{"formula": "Rh3Co5", "sg": "I-4m2", "xc": "DFT (PBEsol)", "remark": "another spin order may be lower", "magnetic moment per formula unit [μB]": 9.06}
{"formula": "Ba2TaNbO6", "sg": "Fm-3m", "xc": "r2SCAN meta-GGA", "remark": "the magnetic order is undecided", "magnetic moment per formula unit [μB]": 0.00}
{"formula": "RuFe3Cd4", "sg": "P4/mmm", "xc": "DFT-LDA", "remark": "another spin order may be lower", "net magnetic moment [μB per formula unit]": 7.80}
{"formula": "TiRePdAl", "sg": "F-43m", "xc": "r2SCAN meta-GGA", "magnetic moment [μB per formula unit]": 0.00}